Q: What does HSEsol+SOC give for the (1 1 0) surface plane of cubic TiTaMoRh intermetallic in F-43m, cubic (8.8 Å slab)?
A: The mean density of states in a window of roughly ±0.2 eV centred on E_F is 0.510 states/eV per atom.

Q: What does r2SCAN give for cubic Mo6PtGa intermetallic in Pm-3, cubic (remark: doubtful)?
A: The mean density of states in a window of roughly ±0.2 eV centred on E_F is 0.651 states/eV per atom.

Q: What does PBEsol give for tetragonal TaRu8 intermetallic in I4/mmm, tetragonal (+1% strain applied along the [001] axis)?
A: The mean density of states in a window of roughly ±0.2 eV centred on E_F is 1.117 states/eV per atom, the E(ε) − E(0) is 1.322 meV per atom and the uniaxial stress (+ tensile, − compressive) is 3.114 GPa.

Q: What does rVV10 give for a sheet of TaMoS2Se2 in P2/m (2 layers)?
A: The mean density of states in a window of roughly ±0.2 eV centred on E_F is 0.603 states/eV per atom.

Q: What does LDA give for tetragonal InSn3Se4 (indium tin selenide) in P4/mmm, tetragonal?
A: The mean density of states in a window of roughly ±0.2 eV centred on E_F is 0.214 states/eV per atom.

Q: What does r2SCAN give for Al3N2Sb in Immm?
A: The mean density of states in a window of roughly ±0.2 eV centred on E_F is 0.198 states/eV per atom.

Task: estimate the r2SCAN result for rhombohedral YPdGa2 intermetallic in R-3m, rhombohedral.
Answer: mean density of states in a window of roughly ±0.2 eV centred on E_F 0.416 states/eV per atom, mean Fermi speed 5.957 10⁵ m/s, unscreened plasma energy averaged over polarisation directions 4.772 eV, bare in-plane plasma frequency ω_p,ab 5.438 eV, c-axis Drude plasma frequency 3.030 eV and ρ × λ (directional average) 15.24 10⁻¹⁶ Ω m²

Q: What does v2-sregTM give for orthorhombic BaBi2Si in Cmcm, orthorhombic (remark: doubtful)?
A: The mean density of states in a window of roughly ±0.2 eV centred on E_F is 0.404 states/eV per atom.